Task: estimate the DFT-r2SCAN result for Ca₃MgC₄N₈ in R3̄m, rhombohedral.
Answer: unit cell volume (hexagonal axes, 48 atoms) 647.8 Å³

Task: estimate the PBE+D3(BJ) result for ordered InAs₀.₂₅Sb₀.₇₅ in P4̄m2, tetragonal.
Answer: unit cell volume (8 atoms) 269.9 Å³